[r²SCAN+rVV10] Sc3SiSe2 (space group C2/c): G-modulus = 59 GPa, Young's modulus = 144 GPa
[r²SCAN+rVV10] CH2N6O2 (space group P-1): ratio of bulk modulus to shear modulus = 2.09, longitudinal sound velocity vL = 3.74 km s⁻¹, shear wave velocity = 2.02 km s⁻¹, Debye velocity = 2.26 km s⁻¹, Debye temperature = 305 K, κL,min = 0.89 W/m·K
[r²SCAN] CdBeSe2 (space group Pmc21): density-of-states mass of conduction electrons = 0.18 mₑ, effective conduction band density of states (300 K) = 1.9e+18 per cm³, ΔE to next CB = 0.65 eV, mh* = 0.58 mₑ, effective hole mass for density of states calculations = 0.92 mₑ, effective density of states at the valence band edge at 300 K = 2.2e+19 per cm³
[r²SCAN+rVV10] RbNa2VS4 (space group I-42m): S-site Vzz = 2.06 ×10²¹ V/m², EFG asymmetry parameter η at the S site = 0.28, magnitude of the S quadrupole coupling constant = 3.46 MHz, highest ν_NQR(S) = 1.75 MHz
[r²SCAN+rVV10] BaAgAsS4 (space group I-4): E_hull = 133 meV per atom, energy of cohesion = 3.71 eV/atom, mass density = 3.65 g/cc
[r²SCAN] Zr4CuGa (space group P4/mcc) (remark: the magnetic order is undecided): highest magnetic moment on any atom = 0.10 μ_B, μ_0M_s = 0.09 T, magnitude of the spin polarization at the Fermi level = 3 %, min(E_non-FM) − EFM = 3 meV per magnetic atom
[r²SCAN+rVV10] CsScIn2Br6 (space group P21/c): E_hull = 43 meV per atom, energy of cohesion = 3.40 eV/atom, mass density = 4.22 g/cc
[r²SCAN] Ce3FeInS7 (space group P63): density-of-states mass of conduction electrons = 6.8 mₑ, effective conduction band density of states (300 K) = 4.5e+20 per cm³, energy offset of the next same-spin conduction band = 0.20 eV, opposite-spin CB edge relative to the overall CB minimum = 0.01 eV, effective hole mass for density of states calculations = 13 mₑ, effective density of states at the valence band edge at 300 K = 1.2e+21 per cm³